DFT results

YPaS4 (space group No. 12), T = 600 K by r²SCAN+rVV10 => a-axis lattice thermal conductivity 1.8 W/(m K), lattice thermal conductivity along [010] 5.9 W/(m K), phonon thermal conductivity parallel to c 4.4 W/(m K)
CdIn4P4S (space group No. 160), T = 600 K by r²SCAN+rVV10 => κ_lat 8.2 W/(m K), lattice thermal conductivity κ_pure of isotopically pure material 8.2 W/(m K), lattice thermal conductivity at a grain size of 100 nm 4.4 W/(m K), phonon thermal diffusivity Dph 5.1 mm²/s, constant-volume volumetric heat capacity ρc_v 1.59 MJ/(m³ K), anharmonic phonon linewidth as a percentage of phonon frequency (weighted by heat capacity) 1.4
NdTa7O19 (space group No. 188), T = 300 K by r2SCAN => κ_lat 2.1 W/(m K), lattice thermal conductivity κ_pure of isotopically pure material 2.1 W/(m K), lattice thermal conductivity at a grain size of 100 nm 1.6 W/(m K), phonon thermal diffusivity Dph 0.84 mm²/s, constant-volume volumetric heat capacity ρc_v 2.49 MJ/(m³ K)
orthorhombic DyAlO3, T = 600 K by r2SCAN => a-axis lattice thermal conductivity 4.8 W/(m K), lattice thermal conductivity along [010] 5.8 W/(m K), phonon thermal conductivity parallel to c 5.6 W/(m K)
Ba3FeRu2O9 (space group P63/mmc), at 600 K by r²SCAN+U (remark: metallic, and in good metals electrons carry most of the heat; the lattice part leaves out scattering by electrons, so may be too high) => a-axis lattice thermal conductivity 2.0 W/(m K), lattice thermal conductivity along [010] 2.0 W/(m K), phonon thermal conductivity parallel to c 2.0 W/(m K)
Sr2SnO2S2 (space group No. 12), T = 600 K by r2SCAN => κ_lat 1.8 W/(m K), lattice thermal conductivity κ_pure of isotopically pure material 1.9 W/(m K), lattice thermal conductivity at a grain size of 100 nm 1.5 W/(m K), phonon thermal diffusivity Dph 0.92 mm²/s, constant-volume volumetric heat capacity ρc_v 2.00 MJ/(m³ K), anharmonic phonon linewidth as a percentage of phonon frequency (weighted by heat capacity) 6.7
CuMoTeO6 (space group No. 18), T = 300 K by r²SCAN+rVV10 => κ_lat 2.4 W/(m K), lattice thermal conductivity κ_pure of isotopically pure material 2.5 W/(m K), lattice thermal conductivity at a grain size of 100 nm 2.0 W/(m K), phonon thermal diffusivity Dph 0.98 mm²/s, constant-volume volumetric heat capacity ρc_v 2.48 MJ/(m³ K), anharmonic phonon linewidth as a percentage of phonon frequency (weighted by heat capacity) 3.2
Zn3CrN4 (space group No. 31), T = 300 K by r2SCAN => κ_lat 29 W/(m K), lattice thermal conductivity κ_pure of isotopically pure material 30 W/(m K), lattice thermal conductivity at a grain size of 100 nm 9.0 W/(m K), phonon thermal diffusivity Dph 11 mm²/s, constant-volume volumetric heat capacity ρc_v 2.71 MJ/(m³ K), anharmonic phonon linewidth as a percentage of phonon frequency (weighted by heat capacity) 1.6
RbIn3S5 (space group P2/m), at 300 K by r²SCAN+rVV10 => κ_lat 0.90 W/(m K), lattice thermal conductivity κ_pure of isotopically pure material 0.91 W/(m K), lattice thermal conductivity at a grain size of 100 nm 0.82 W/(m K), phonon thermal diffusivity Dph 0.57 mm²/s, constant-volume volumetric heat capacity ρc_v 1.57 MJ/(m³ K), anharmonic phonon linewidth as a percentage of phonon frequency (weighted by heat capacity) 5.5
Cd2B2O5 (space group No. 2), T = 300 K by r2SCAN => κ_lat 2.4 W/(m K), lattice thermal conductivity κ_pure of isotopically pure material 2.5 W/(m K), lattice thermal conductivity at a grain size of 100 nm 1.9 W/(m K), phonon thermal diffusivity Dph 1.0 mm²/s, constant-volume volumetric heat capacity ρc_v 2.33 MJ/(m³ K), anharmonic phonon linewidth as a percentage of phonon frequency (weighted by heat capacity) 4.2
Y6IrO12 (space group No. 148), T = 600 K by r2SCAN => a-axis lattice thermal conductivity 2.8 W/(m K), lattice thermal conductivity along [010] 2.8 W/(m K), phonon thermal conductivity parallel to c 3.3 W/(m K)
ScGaO3 (space group No. 185), T = 600 K by r2SCAN => κ_lat 6.4 W/(m K), lattice thermal conductivity κ_pure of isotopically pure material 6.5 W/(m K), lattice thermal conductivity at a grain size of 100 nm 4.8 W/(m K), phonon thermal diffusivity Dph 1.8 mm²/s, constant-volume volumetric heat capacity ρc_v 3.52 MJ/(m³ K), anharmonic phonon linewidth as a percentage of phonon frequency (weighted by heat capacity) 4.0